First-principles data

When CuLaP (space group P-6m2) is calculated with r2SCAN meta-GGA, the magnetisation is 0.12 T and the spin polarisation at Fermi level is -42 %.
When NbKRbBr6 (space group P-31c) is calculated with r2SCAN+rVV10, the magnetisation is 0.035 T.
When Na2Mn2FeP3O12 (space group C2) is calculated with r2SCAN+U, the magnetisation is 0.26 T.
We ran r2SCAN meta-GGA on Mn6Zr3P5 (space group Pmmn) and found that its magnetisation is 0.22 T and its spin polarisation at Fermi level is 10 %.
When Rb2UPuO6 (space group Fm-3m) is calculated with r2SCAN+U, the magnetisation is 0.29 T.
We ran r2SCAN+rVV10 on C8H12N2NiO4S (space group Pmc21) and found that its magnetisation is 0.096 T.
We ran r2SCAN meta-GGA on Al3Cr2W4C3 (space group C2/c) and found that its magnetisation is 0.33 T and its spin polarisation at Fermi level is -3 %.
When Ba2FeO4 (space group I4/mmm) is calculated with r2SCAN+U, the magnetisation is 0.44 T and the spin polarisation at Fermi level is 100 %.